Computed values

With r2SCAN+U, we obtain for La4Cu3MoO12 (space group P21/m) a shortest Mo–O bond length of 1.81 Å, a shortest Cu–O bond length of 1.83 Å and a shortest La–O bond length of 2.40 Å. With SevenNet-0 (machine-learned potential), we obtain for Cu2Mg4Y (space group R-3m, rhombohedral) (remark: doubtful: it relaxed to a cell whose proportions differ from the given one's by over 8%) an elastic stiffness c44 of 18.98 GPa, a Hill-averaged Poisson ratio of 0.365, an aggregate compressional wave velocity VP of 4.576 km/s, a polycrystalline transverse sound velocity of 2.107 km/s and an elastic Debye temperature θD of 261.0 K. Calculations on the PtSeTe/WS2 vdW heterojunction with r2SCAN+rVV10 yield an Eb of 15.81 meV/Å^2, an interlayer distance of 3.629 Å and an interface dipole (ID) of -0.08 eV. With HSE06, we obtain for STe (space group P3221, trigonal) a calculated min. direct gap of 1.46 eV and a calculated band gap with SOC of 1.19 eV.